Simulation summary

Crystal & Symmetry & Theory & Result \\
\hline
BiCd$_{2}$InO$_{6}$ & R3 & DFT-r2SCAN & nearest neighbours (Bi–O) 2.10 Å; nearest neighbours (In–O) 2.13 Å; nearest neighbours (Cd–O) 2.23 Å \\
In$_{3}$LaRh & Pnma & DFT-r2SCAN & nearest neighbours (Rh–In) 2.66 Å; nearest neighbours (La–In) 3.30 Å \\
Sc2PdSn & P21/m & DFT-r2SCAN & nearest neighbours (Sc–Pd) 2.80 Å; nearest neighbours (Pd–Sn) 2.85 Å \\
CHf$_{4}$N & I4$_{1}$md & DFT-r2SCAN & nearest neighbours (Hf–N) 2.23 Å; nearest neighbours (Hf–C) 2.26 Å \\
Al$_{3}$Ga & Pmmm & DFT-r2SCAN & nearest neighbours (Al–Al) 2.80 Å; nearest neighbours (Ga–Al) 2.82 Å \\
Ni$_{2}$SbTe$_{3}$ & C2/m & DFT-r2SCAN & nearest neighbours (Ni–Te) 2.54 Å; nearest neighbours (Ni–Sb) 2.60 Å \\
C$_{9}$H$_{7}$N$_{5}$ & P$\bar{1}$ & r2SCAN+rVV10 & nearest neighbours (C–H) 1.08 Å; nearest neighbours (C–N) 1.16 Å; nearest neighbours (N–N) 1.31 Å; nearest neighbours (C–C) 1.38 Å \\
AgGaLa$_{2}$Se$_{5}$ & Cmc2$_{1}$ & r2SCAN+rVV10 & nearest neighbours (Ga–Se) 2.40 Å; nearest neighbours (Ag–Se) 2.63 Å; nearest neighbours (La–Se) 2.94 Å \\
AuIrSn$_{4}$ & P4/mmm & DFT-r2SCAN & nearest neighbours (Ir–Sn) 2.78 Å; nearest neighbours (Au–Sn) 2.87 Å \\
C$_{17}$H$_{14}$N$_{2}$O & P$\bar{1}$ & r2SCAN+rVV10 & nearest neighbours (C–H) 1.08 Å; nearest neighbours (C–N) 1.16 Å; nearest neighbours (C–O) 1.35 Å; nearest neighbours (C–C) 1.38 Å \\
CaCr$_{2}$O$_{8}$Sr & I$\bar{4}$m2 & DFT-r2SCAN & nearest neighbours (Cr–O) 1.64 Å; nearest neighbours (Ca–O) 2.46 Å; nearest neighbours (Sr–O) 2.48 Å \\
Ga$_{2}$In$_{5}$Sn$_{2}$ & C2/m & DFT-r2SCAN & nearest neighbours (In–Ga) 2.76 Å; nearest neighbours (Ga–Sn) 2.96 Å; nearest neighbours (In–In) 3.22 Å \\
Sr10Bi4O3 & I4/mmm & r2SCAN+rVV10 & nearest neighbours (Sr–O) 2.49 Å; nearest neighbours (Sr–Bi) 3.38 Å \\
Na$_{3}$NpPu$_{2}$Se$_{6}$ & C2/m & r2SCAN+rVV10 & nearest neighbours (Pu–Se) 2.92 Å; nearest neighbours (Np–Se) 2.93 Å; nearest neighbours (Na–Se) 3.02 Å \\
Ba3ScBi3 & P21/c & r2SCAN+rVV10 & nearest neighbours (Sc–Bi) 2.87 Å; nearest neighbours (Ba–Bi) 3.46 Å \\
Na$_2$HoSbS$_4$ & P2/m, no. 10 & DFT-r2SCAN & nearest neighbours (Ho–S) 2.73 Å; nearest neighbours (Sb–S) 2.75 Å; nearest neighbours (Na–S) 2.89 Å \\
CuGaCrSe4 & P4122 & DFT-r2SCAN & nearest neighbours (Cu–Se) 2.39 Å; nearest neighbours (Cr–Se) 2.52 Å; nearest neighbours (Ga–Se) 2.57 Å \\
AgO$_{6}$Sr$_{2}$W & C2/m & DFT-r2SCAN & nearest neighbours (W–O) 1.90 Å; nearest neighbours (Ag–O) 2.15 Å; nearest neighbours (Sr–O) 2.44 Å \\
HfO$_{7}$Rb$_{2}$Si$_{2}$ & P2$_{1}$/m & DFT-r2SCAN & nearest neighbours (Si–O) 1.61 Å; nearest neighbours (Hf–O) 2.06 Å; nearest neighbours (Rb–O) 2.91 Å \\
CH$_{4}$BaN$_{6}$O$_{4}$ & P$\bar{1}$ & r2SCAN+rVV10 & nearest neighbours (O–H) 0.97 Å; nearest neighbours (O–N) 1.26 Å; nearest neighbours (N–N) 1.30 Å; nearest neighbours (C–N) 1.34 Å; nearest neighbours (Ba–O) 2.74 Å \\
F$_{6}$Li$_{3}$Sc & P$\bar{3}$c1 & DFT-r2SCAN & nearest neighbours (Li–F) 1.91 Å; nearest neighbours (Sc–F) 2.01 Å \\
C$_{16}$H$_{16}$ & P$\bar{4}$n2 & r2SCAN+rVV10 & nearest neighbours (C–H) 1.09 Å; nearest neighbours (C–C) 1.39 Å \\
K$_{2}$LiNbO$_{4}$ & P2$_{1}$/c & DFT-r2SCAN & nearest neighbours (Nb–O) 1.84 Å; nearest neighbours (Li–O) 1.92 Å; nearest neighbours (K–O) 2.55 Å \\
Cl$_{6}$CrNiRb & P312 & r2SCAN+U+rVV10 & nearest neighbours (Cr–Cl) 2.36 Å; nearest neighbours (Ni–Cl) 2.41 Å; nearest neighbours (Rb–Cl) 3.23 Å \\
CsHO$_{7}$S$_{2}$ & P$\bar{1}$ & DFT-r2SCAN & nearest neighbours (H–O) 1.02 Å; nearest neighbours (S–O) 1.42 Å; nearest neighbours (Cs–O) 3.10 Å \\
O$_{4}$TaTi & Cmmm & r2SCAN+U & nearest neighbours (Ta–O) 1.97 Å; nearest neighbours (Ti–O) 2.02 Å \\
AlF$_{5}$Mn & Cmcm & r2SCAN+U & nearest neighbours (Al–F) 1.77 Å; nearest neighbours (Mn–F) 2.03 Å \\
Fe$_{4}$Ti$_{3}$V & P4/mmm & DFT-r2SCAN & nearest neighbours (V–Fe) 2.54 Å; nearest neighbours (Ti–Fe) 2.57 Å \\
MgO$_{6}$Si$_{2}$V & C2/c & r2SCAN+U & nearest neighbours (Si–O) 1.59 Å; nearest neighbours (Mg–O) 2.02 Å; nearest neighbours (V–O) 2.13 Å \\
Ba$_{6}$O$_{8}$Pu & Fm$\bar{3}$m & DFT-r2SCAN & nearest neighbours (Pu–O) 2.26 Å; nearest neighbours (Ba–O) 2.72 Å \\
Au$_{4}$FePd$_{5}$ & P4/mmm & DFT-r2SCAN & nearest neighbours (Fe–Pd) 2.59 Å; nearest neighbours (Pd–Au) 2.82 Å \\
Co$_{3}$MgTi$_{2}$ & P4/mmm & DFT-r2SCAN & nearest neighbours (Ti–Co) 2.47 Å; nearest neighbours (Mg–Co) 2.73 Å \\